Compound  Space group  Theory  Result
BaAlSiF  P4/nmm  DFT-r2SCAN  energy above hull (E_hull) 0.0 meV/atom; cohesive energy per atom 4.61 eV/atom; N(EF) 0.12 per eV per atom; bare electronic specific heat coefficient γ 1.08 mJ/(mol K²); mass per unit volume 4.02 g/cc
CrRuZn intermetallic  I4mm  DFT-r2SCAN  energy above hull (E_hull) 68 meV/atom; cohesive energy per atom 3.76 eV/atom; N(EF) 0.33 per eV per atom; bare electronic specific heat coefficient γ 2.37 mJ/(mol K²); mass per unit volume 9.02 g/cc
Ag3Mg4Mo6O24  P-1  DFT-r2SCAN  energy above hull (E_hull) 1 meV/atom; cohesive energy per atom 5.27 eV/atom; N(EF) 0.23 per eV per atom; bare electronic specific heat coefficient γ 20.0 mJ/(mol K²); mass per unit volume 4.29 g/cc
V-phase Mg₂Cu₆Al₅  -  DFT-r2SCAN  energy above hull (E_hull) 0.0 meV/atom; cohesive energy per atom 3.70 eV/atom; N(EF) 0.23 per eV per atom; bare electronic specific heat coefficient γ 7.2 mJ/(mol K²); mass per unit volume 5.11 g/cc
Sc₃MnPd₂ intermetallic  Pmmm  DFT-r2SCAN  energy above hull (E_hull) 33 meV/atom; cohesive energy per atom 4.54 eV/atom; N(EF) 0.68 per eV per atom; bare electronic specific heat coefficient γ 9.60 mJ/(mol K²); mass per unit volume 6.13 g/cc
ZrCoRhZn intermetallic  F4̄3m  DFT-r2SCAN  energy above hull (E_hull) 60 meV/atom; cohesive energy per atom 4.83 eV/atom; N(EF) 0.30 per eV per atom; bare electronic specific heat coefficient γ 2.88 mJ/(mol K²); mass per unit volume 9.00 g/cc
Ca₂Ni₃ intermetallic  Cmce  DFT-r2SCAN  energy above hull (E_hull) 9 meV/atom; cohesive energy per atom 3.73 eV/atom; N(EF) 0.49 per eV per atom; bare electronic specific heat coefficient γ 5.75 mJ/(mol K²); mass per unit volume 4.80 g/cc
Ti₂Pd₃ intermetallic  C2/m  DFT-r2SCAN  energy above hull (E_hull) 34 meV/atom; cohesive energy per atom 4.92 eV/atom; N(EF) 0.75 per eV per atom; bare electronic specific heat coefficient γ 8.85 mJ/(mol K²); mass per unit volume 9.01 g/cc
Ba₆CaMg intermetallic  I4/mmm  DFT-r2SCAN  energy above hull (E_hull) 40 meV/atom; cohesive energy per atom 1.99 eV/atom; N(EF) 1.09 per eV per atom; bare electronic specific heat coefficient γ 20.48 mJ/(mol K²); mass per unit volume 3.20 g/cc
Ir₃PtGe₄ (iridium platinum germanide)  Pm  DFT-r2SCAN  energy above hull (E_hull) 0.0 meV/atom; cohesive energy per atom 5.72 eV/atom; N(EF) 0.32 per eV per atom; bare electronic specific heat coefficient γ 5.92 mJ/(mol K²); mass per unit volume 13.98 g/cc; formation energy per atom including spin-orbit coupling -0.376 eV/atom
Sr₂AgIn₃ intermetallic  Cm  DFT-r2SCAN  energy above hull (E_hull) 9 meV/atom; cohesive energy per atom 2.81 eV/atom; N(EF) 0.50 per eV per atom; bare electronic specific heat coefficient γ 7.08 mJ/(mol K²); mass per unit volume 6.06 g/cc
Ca₃Si₅ (calcium silicide)  P6̄2m  DFT-r2SCAN  energy above hull (E_hull) 43 meV/atom; cohesive energy per atom 4.13 eV/atom; N(EF) 0.36 per eV per atom; bare electronic specific heat coefficient γ 6.80 mJ/(mol K²); mass per unit volume 2.42 g/cc
SrGa₂Ge₂ (strontium gallium germanide)  Pnma  DFT-r2SCAN  energy above hull (E_hull) 20 meV/atom; cohesive energy per atom 3.45 eV/atom; N(EF) 0.13 per eV per atom; bare electronic specific heat coefficient γ 1.60 mJ/(mol K²); mass per unit volume 5.39 g/cc
Y₂Zn₃Sn intermetallic  Pmm2  DFT-r2SCAN  energy above hull (E_hull) 43 meV/atom; cohesive energy per atom 3.18 eV/atom; N(EF) 0.62 per eV per atom; bare electronic specific heat coefficient γ 8.82 mJ/(mol K²); mass per unit volume 6.39 g/cc; formation energy per atom including spin-orbit coupling -0.532 eV/atom
Ti₂Zn₂GaAl intermetallic  P6̄m2  DFT-r2SCAN  energy above hull (E_hull) 43 meV/atom; cohesive energy per atom 3.49 eV/atom; N(EF) 0.35 per eV per atom; bare electronic specific heat coefficient γ 4.92 mJ/(mol K²); mass per unit volume 5.89 g/cc
Zr₂Ta₃Ir intermetallic  P6₃/mmc  DFT-r2SCAN  energy above hull (E_hull) 0.0 meV/atom; cohesive energy per atom 7.48 eV/atom; N(EF) 0.58 per eV per atom; bare electronic specific heat coefficient γ 8.16 mJ/(mol K²); mass per unit volume 13.14 g/cc; formation energy per atom including spin-orbit coupling -0.426 eV/atom
MnPd6In  I4mm  DFT-r2SCAN  energy above hull (E_hull) 11 meV/atom; cohesive energy per atom 4.20 eV/atom; N(EF) 0.66 per eV per atom; bare electronic specific heat coefficient γ 12.48 mJ/(mol K²); mass per unit volume 10.87 g/cc
CuAg₈ intermetallic  Immm  DFT-r2SCAN  energy above hull (E_hull) 42 meV/atom; cohesive energy per atom 2.94 eV/atom; N(EF) 0.26 per eV per atom; bare electronic specific heat coefficient γ 5.58 mJ/(mol K²); mass per unit volume 10.25 g/cc
Hf₂TiRh intermetallic  P4/mmm  DFT-r2SCAN  energy above hull (E_hull) 45 meV/atom; cohesive energy per atom 6.16 eV/atom; N(EF) 0.47 per eV per atom; bare electronic specific heat coefficient γ 4.44 mJ/(mol K²); mass per unit volume 11.52 g/cc; formation energy per atom including spin-orbit coupling -0.460 eV/atom
Sc₂MgPt₄Zn intermetallic  R3̄m  DFT-r2SCAN  energy above hull (E_hull) 40 meV/atom; cohesive energy per atom 5.30 eV/atom; N(EF) 0.45 per eV per atom; bare electronic specific heat coefficient γ 8.56 mJ/(mol K²); mass per unit volume 12.26 g/cc; formation energy per atom including spin-orbit coupling -1.019 eV/atom
CoAu₅ intermetallic  P4/mmm  DFT-r2SCAN  energy above hull (E_hull) 65 meV/atom; cohesive energy per atom 3.57 eV/atom; N(EF) 0.36 per eV per atom; bare electronic specific heat coefficient γ 5.04 mJ/(mol K²); mass per unit volume 17.38 g/cc; formation energy per atom including spin-orbit coupling 0.059 eV/atom
Ba₅YTe₆ (barium yttrium telluride)  C2/m  r2SCAN+rVV10  energy above hull (E_hull) 31 meV/atom; cohesive energy per atom 4.53 eV/atom; N(EF) 0.26 per eV per atom; bare electronic specific heat coefficient γ 7.2 mJ/(mol K²); mass per unit volume 5.33 g/cc; formation energy per atom including spin-orbit coupling -1.986 eV/atom
MgIrIn intermetallic  P4₂/mmc  DFT-r2SCAN  energy above hull (E_hull) 0.0 meV/atom; cohesive energy per atom 4.16 eV/atom; N(EF) 0.30 per eV per atom; bare electronic specific heat coefficient γ 2.16 mJ/(mol K²); mass per unit volume 8.99 g/cc; formation energy per atom including spin-orbit coupling -0.396 eV/atom
Ag₆InAl₂ intermetallic  C2/c  DFT-r2SCAN  energy above hull (E_hull) 73 meV/atom; cohesive energy per atom 2.97 eV/atom; N(EF) 0.27 per eV per atom; bare electronic specific heat coefficient γ 5.76 mJ/(mol K²); mass per unit volume 8.63 g/cc
AcThTe₆ (actinium thorium telluride)  Amm2  r2SCAN+rVV10  energy above hull (E_hull) 6 meV/atom; cohesive energy per atom 4.35 eV/atom; N(EF) 0.21 per eV per atom; bare electronic specific heat coefficient γ 4.00 mJ/(mol K²); mass per unit volume 7.72 g/cc; formation energy per atom including spin-orbit coupling -1.193 eV/atom
SrMgIrZn₂ intermetallic  P4/mmm  DFT-r2SCAN  energy above hull (E_hull) 67 meV/atom; cohesive energy per atom 3.01 eV/atom; N(EF) 0.37 per eV per atom; bare electronic specific heat coefficient γ 4.40 mJ/(mol K²); mass per unit volume 6.24 g/cc; formation energy per atom including spin-orbit coupling -0.293 eV/atom
CrCuAu6  P4/mmm  DFT-r2SCAN  energy above hull (E_hull) 29 meV/atom; cohesive energy per atom 3.53 eV/atom; N(EF) 0.28 per eV per atom; bare electronic specific heat coefficient γ 5.28 mJ/(mol K²); mass per unit volume 16.24 g/cc; formation energy per atom including spin-orbit coupling -0.049 eV/atom
ZrZn  Pm-3m  DFT-r2SCAN  energy above hull (E_hull) 0.0 meV/atom; cohesive energy per atom 3.90 eV/atom; N(EF) 0.16 per eV per atom; bare electronic specific heat coefficient γ 0.74 mJ/(mol K²); mass per unit volume 7.09 g/cc
Ca₃Sc₂HfAs₆ (calcium scandium hafnium arsenide)  C2/m  DFT-r2SCAN  energy above hull (E_hull) 64 meV/atom; cohesive energy per atom 4.51 eV/atom; N(EF) 0.35 per eV per atom; bare electronic specific heat coefficient γ 9.8 mJ/(mol K²); mass per unit volume 5.01 g/cc; formation energy per atom including spin-orbit coupling -1.351 eV/atom
Sc₈SiAs₃Te₄  R3̄m  DFT-r2SCAN  energy above hull (E_hull) 26 meV/atom; cohesive energy per atom 4.83 eV/atom; N(EF) 0.42 per eV per atom; bare electronic specific heat coefficient γ 15.7 mJ/(mol K²); mass per unit volume 5.08 g/cc; formation energy per atom including spin-orbit coupling -1.410 eV/atom
Ag₂CrO₂ (silver chromium oxide)  P3̄m1  r2SCAN+U  energy above hull (E_hull) 21 meV/atom; N(EF) 0.31 per eV per atom; bare electronic specific heat coefficient γ 3.60 mJ/(mol K²); mass per unit volume 7.61 g/cc
Cu4Ti7S16  R3m  DFT-r2SCAN  energy above hull (E_hull) 0.0 meV/atom; cohesive energy per atom 4.79 eV/atom; N(EF) 0.11 per eV per atom; bare electronic specific heat coefficient γ 7.0 mJ/(mol K²); mass per unit volume 3.70 g/cc